Computed values

Q: What does r2SCAN+U give for NiBi12O20 (C2)?
A: The cell volume (Z = 2) is 1055 Å³ and the volume per atom is 15.99 Å³.

Q: What does r2SCAN+rVV10 give for AlIn2Tl3Se6 (I4/mcm)?
A: The unit-cell volume (48 atoms) is 1308 Å³.